DFT results

| Crystal | Space group | Method | Unit cell volume (10 atoms) [Å³] |
|---|---|---|---|
| ZnNiLaGe2 | No. 119 | AM05 | 177.3 |